Computed values

## amorphous Si66N34 (2.391 g/cc)
r²SCAN+rVV10 results
remark: a learned potential made the glass
Young modulus: 143.542 GPa
average CN: 3.573
mean nearest-neighbour bond distance: 2.036 angstrom
ΔE_form: -0.438 eV atom⁻¹
calculated pressure: -5.260 GPa

## amorphous Si57N37H6 at 2.609 g/cm³
r²SCAN+rVV10 results
remark: a learned potential made the glass
Young modulus: 166 GPa
mean nearest-neighbour bond distance: 1.958 angstrom
ΔE_form: -0.541 eV atom⁻¹
calculated pressure: -1.7 GPa